Simulation summary

## half-Heusler SnPtTh
r2SCAN + SOC results
remark: The undoped crystal's own electrons and holes change the coefficient by 10 μV/K or more up to 10¹⁸ per cm³ at 600 K and up to 10¹⁹ at 900 K, and the second set's often at heavier doping and lower temperature too. Those values hang on the gap, and on giving electrons and holes the same relaxation time. HSE06 gives these bands a gap of 0.95 eV
intrinsic conductivity per unit relaxation time (σ/τ) at T = 600 K: 0.016 ×10¹⁸ per Ω m s
intrinsic conductivity per unit relaxation time (σ/τ) at T = 900 K: 0.33 ×10¹⁸ per Ω m s